Simulation summary

With r²SCAN+rVV10, we obtain for InTe2 (P-3m1) a hyperbolic bandwidth of 0.00 eV, a CIELAB chroma C*ab of 6, a CIE 1976 lightness (L*) of 82, an a* (CIE 1976 L*a*b*) of -1, a b* (yellowness/blueness) of -6 and a smallest eigenvalue of the plasma frequency tensor of 5.23 eV.
Calculations on LaZn4 (Cmcm) with PBE yield a ρ_calc of 6.69 g/cc, a formation energy ΔEcp relative to the most competing phases of -9 meV per atom, an E_coh of 2.07 eV/atom and a density of states at the Fermi energy of 0.63 per eV per atom.
With r²SCAN+rVV10 fit to orders, mean field, we obtain for MnBr3 (R3) (transition: Curie) a MFA Curie temperature from a fit to different magnetic orderings of 130 K.
Calculations on MgZnO2 (P-4m2) with PBEsol yield a cell parameter a of 3.251 Å, a lattice parameter c of 4.486 Å, a ρ_calc of 4.263 g/cc and a mean nearest-neighbour (NN) spacing of 1.972 Å.